compound & symmetry & system & functional & result \\
\hline
Nb2TaVC4 & R-3m & - & DFT-PBEsol & average volume per atom 10.4 Å³/atom \\
MnFe2Pd2Ni7 & Pmm2 & under biaxial strain of +3% in the (001) plane & DFT-PBEsol & length of lattice vector a 3.689 Å; length of lattice vector b 3.703 Å; c-axis lattice parameter 10.32 Å; D_calc 9.307 g/cm3; average distance from each atom to its closest neighbor 2.488 Å; minimum first-shell coordination distance d_min of Pd 2.542 Å \\
C11H11N3O & P21 & - & DFT-HSE06 & calculated band gap 3.09 eV \\
MoTlCl6 & Fm-3m & - & DFT-PBEsol & formation energy per atom -0.86 eV/atom \\